Calculated properties

Calculations on intermetallic LaPt2Mg2 in P4/mmm with MACE-MPA-0 (machine-learned potential) yield a volume of the conventional unit cell of 107.6 Å³ and a number of formula units Z of 1. Calculations on PbCl2F in I4/mmm with PET-MAD-S 1.6 (machine-learned potential) yield a unit-cell volume (Z = 4) of 524.8 Å³. With PBEsol, we obtain for In3AlP2As2 in Cmm2 a volume of the unit cell of 405.5 Å³, a number of formula units Z of 2 and a volume per atom of 25.34 Å³. With PBEsol, we obtain for Ba2AuSi in R3m a conventional cell volume (hexagonal axes) of 447.0 Å³ and a number of atoms in the cell of 12. With SevenNet-l3i5 (machine-learned potential), we obtain for FeO in Cmcm (remark: doubtful: it relaxed to a cell whose proportions differ from the given one's by over 8%) a conventional cell volume of 99.47 Å³ and a number of atoms in the cell of 8. With LDA, we obtain for Cs2FBr in P4/mbm a volume of the conventional unit cell of 251.9 Å³ and a number of atoms in the cell of 8. With PET-OMat-S (machine-learned potential), we obtain for intermetallic CoCu5 in P2/m a volume of the unit cell (Z = 1) of 69.92 Å³. With r2SCAN, we obtain for TiNiCuGa in F-43m a volume of the unit cell (16 atoms) of 204.5 Å³.